With r²SCAN, we obtain for C14 FeBe2 (P63/mmc) a conventional cell volume of 103.6 Å³, a number of atoms in the cell of 12 and a volume per atom of 8.630 Å³. With GGA-PBE, we obtain for ScGaN2 (P-4m2) a conventional cell volume of 53.01 Å³ and a number of formula units Z of 1. Calculations on gallium antimonate (P21212) with r2SCAN+rVV10 yield a conventional cell volume of 126.2 Å³ and a number of atoms in the cell of 12. Calculations on Sn2SbSe4 (Fdd2) with r2SCAN+rVV10 yield a volume of the conventional unit cell of 1574 Å³ and a number of formula units Z of 8. Calculations on Mn5Ni (P4/mmm) with PET-OMat-S (machine-learned potential) yield a unit-cell volume of 67.78 Å³, a number of formula units Z of 1 and a volume per atom of 11.30 Å³. Calculations on TlYS2 (P63/mmc) with HSE06 yield a unit cell volume (Z = 2) of 209.9 Å³. Calculations on BeInAlTe2Se2 (C2) with GGA-PBEsol yield a unit cell volume (Z = 2) of 374.7 Å³. With GGA-PBEsol, we obtain for baddeleyite-type hafnia a cell volume (12 atoms) of 135.4 Å³ and a volume per atom of 11.28 Å³. With HSE03, we obtain for rock-salt hafnium mononitride (Fm-3m) a cell volume V of 92.50 Å³ and a number of atoms in the cell of 8. With r2SCAN+rVV10, we obtain for Li2MgBi (Fm-3m) a unit cell volume of 329.4 Å³ and a number of formula units Z of 4. With r2SCAN+U+rVV10, we obtain for K2VBr4F2 (I4/mmm) a unit cell volume (18 atoms) of 464.6 Å³ and a volume per atom of 25.81 Å³. With r2SCAN+rVV10, we obtain for Ta2S5 (P21/m) a unit-cell volume (Z = 8) of 1119 Å³ and a volume per atom of 19.99 Å³.